Simulation summary

Task: estimate the r2SCAN result for Ni3CrS4 in P-43m.
Answer: d ln μ/d ln V of the magnetic moment μ 6.09 and bulk modulus under hydrostatic loading 58.7 GPa

Q: What does r2SCAN give for CoCrNiRh in Pmmm, No. 47?
A: The d ln μ/d ln V of the magnetic moment μ is 1.24 and the bulk modulus under hydrostatic loading is 182 GPa.

Q: What does r2SCAN give for FePt5 in C2/m?
A: The d ln μ/d ln V of the magnetic moment μ is 0.38 and the bulk modulus under hydrostatic loading is 251 GPa.

Q: What does r2SCAN give for Co7In14Zr9 in Fm-3m, No. 225?
A: The d ln μ/d ln V of the magnetic moment μ is 5.55 and the bulk modulus under hydrostatic loading is 106 GPa.